CdSnSbP (No. 9), C_{Sb}, defect formation energy minimized over growth conditions
functional: r²SCAN+rVV10 with HSE06 band edges
midgap formation energy: 3.14 eV

Rb4Mg3H10 (No. 64), Cu_{Mg}, 8f site at (0, 0.12, 0.84), in equilibrium with the host's decomposition products
functional: r²SCAN with HSE06 band edges
remark: further charges may be stable
midgap formation energy: 2.34 eV

Ca3Ga2N4 (No. 15), O_{N}, at (0.16, 0.08, 0.57), Wyckoff 8f, defect E_form minimized over allowed chemical potentials
functional: r²SCAN with HSE06 band edges
midgap formation energy: 1.27 eV

CuAlBr4 (P-42c), Mg on Al's site, in equilibrium with the phases into which the crystal would decompose
functional: r²SCAN+rVV10 with HSE06 band edges
remark: further charges may be stable
midgap formation energy: 0.37 eV

YCuTe2 (No. 156), Va_{Y}, defect formation energy minimized over growth conditions
functional: r²SCAN+rVV10 with HSE06 band edges
remark: further charges may be stable
midgap formation energy: 0.80 eV

baddeleyite (ZrO2), Sm_{Zr}, defect formation energy minimized over growth conditions
functional: r²SCAN with HSE06 band edges
midgap formation energy: 0.40 eV

LiNb3O8 (No. 63), Pm_{Li}, defect formation energy minimized over growth conditions
functional: r²SCAN with HSE06 band edges
remark: further charges may be stable
midgap formation energy: -2.61 eV

MgAl2S4 (No. 166), S_{i}, defect formation energy minimized over growth conditions
functional: r²SCAN+rVV10 with HSE06 band edges
remark: further charges may be stable
midgap formation energy: 1.67 eV

InAsS3 (No. 36), As_{i}, defect formation energy minimized over growth conditions
functional: r²SCAN+rVV10 with HSE06 band edges
remark: further charges may be stable
midgap formation energy: 1.37 eV

2H-MoSe2, Se_{i}, defect formation energy minimized over growth conditions
functional: r²SCAN+rVV10 with HSE06 band edges
remark: further charges may be stable
midgap formation energy: 3.63 eV

TmAl3C3 (No. 194), Va_{C}, 4f position, fractional coordinates 1/3, 2/3, 0.09, growth conditions that best promote this defect
functional: r²SCAN with HSE06 band edges
remark: further charges may be stable
midgap formation energy: 0.42 eV

tetragonal LaVO4, La_{i}, defect formation energy minimized over growth conditions
functional: r²SCAN with HSE06 band edges
remark: further charges may be stable
midgap formation energy: 0.31 eV

Na2S2O3 (No. 14), F_{O}, 4e site at (0.16, 0.7, 0.12), most favorable growth conditions for the defect
functional: r²SCAN with HSE06 band edges
midgap formation energy: 1.21 eV

ZrOTe (No. 129), Zr_{i}, defect formation energy minimized over growth conditions
functional: r²SCAN+rVV10 with HSE06 band edges
remark: further charges may be stable
midgap formation energy: 2.52 eV

pyrite-type GeN2 (Pa-3), Si on N's site, in equilibrium with the phases into which the crystal would decompose
functional: r²SCAN with HSE06 band edges
midgap formation energy: 7.21 eV

BiTa3O9 (No. 11), Va_{Bi}, defect formation energy minimized over growth conditions
functional: r²SCAN with HSE06 band edges
remark: By its imaginary polar vibration the perfect crystal would distort at 0 K, and these numbers are for the undistorted form
midgap formation energy: 0.61 eV